formula; symmetry; case; method; remark; result
rhombohedral NbSnPtTe6; R3, no. 146; +1% biaxial strain in the (0001) plane; HISS; doubtful; density of states N(E) averaged over approximately EF ± 0.2 eV 0.344 states/eV per atom
trigonal ZnGa2GeO6; P-3m1, no. 164; -; rVV10; -; "elastic stiffness coefficient c44 27.06 GPa; Voigt-Reuss-Hill Poisson ratio ν_VRH 0.284"
BaPdSi3; I4mm; -; DFT (r2SCAN); -; ħω_ph at 50% of cumulative ρ(77 K) 14 meV
hexagonal Tb3WO6(BO3); P6_3, no. 173; -; DFT (r2SCAN); 4f levels left out; "spontaneous electric polarisation (Ps) 49.1 μC cm⁻²; upper limit of the energy barrier to polarisation reversal 52.0 meV per atom; potential-well depth of the polar phase (upper limit) 52.0 meV per atom; intrinsic coercive field Ec (upper bound) 23.9 MV/cm; E_nonpolar − E_polar 52.0 meV per atom"
monoclinic ZnV2O4; Cm, no. 8; -; r2SCAN+U; -; "K/G 3.12; P-wave velocity VP 7.30 km s⁻¹; transverse elastic wave velocity vt 3.46 km s⁻¹; Debye-averaged speed of sound 3.89 km s⁻¹; Debye temperature θD 526 K; minimum lattice thermal conductivity κ_min 1.6 W/m-K"
calcite-type scandium borate; -; Sc monovacancy; r2SCAN with HSE06 band edges; -; "(-2/-3) charge transition level above the VBM 2.27 eV; (-2/-3) charge transition level below the CBM 4.03 eV"
orthorhombic Sr2Ni3Ge5; Ibam, no. 72; -; phonons alone in r2SCAN, at 300 K; -; electron mean free path λ at 300 K (r2SCAN) 5.3 nm
Cr3CAs; Cmcm; (130) surface, ending in As over 3 Cr; DFT (r2SCAN); -; Δz of surface As (positive away from the slab center) 0.17 angstrom
Sn6NO; R-3; -; hybrid DFT (HSE06); -; density of states N(E) averaged over approximately EF ± 0.2 eV 0.493 states/eV per atom
tetragonal RbCdCl2F; P4/mmm, no. 123; -; r2SCAN with spin–orbit coupling; -; "VB spin splitting 0.00 meV; VB spin-splitting coefficient α 0.00 eV Å; CB spin splitting 0.00 meV; spin-splitting strength α in the conduction band 0.00 eV Å"
As (0001)/ML GaSe; -; -; r2SCAN+rVV10 with HSE06 band edges; this method failed a lab check: a barrier's change between two contacts, against spectra; "n-type barrier height 0.892 eV; p-type barrier height 2.096 eV"
hexagonal LiPrGe; P-62m, no. 189; -; r2SCAN with spin–orbit coupling; The undoped crystal's own electrons and holes change the coefficient by 10 μV/K or more up to 10²⁰ per cm³ at 300 K, up to 10²⁰ at 600 K and up to 10²¹ at 900 K, and the second set's often at heavier doping and lower temperature too. Those values, of which some even have their sign reversed, hang on the overlap, and on giving electrons and holes the same relaxation time. r2SCAN can close a real gap. In the DFT code and without spin-orbit coupling, HSE06 gives these bands no gap; "thermopower S (undoped, T = 300 K) -45 uV/K; thermopower S (undoped, T = 600 K) -39 uV/K; thermopower S (undoped, T = 900 K) -28 uV/K"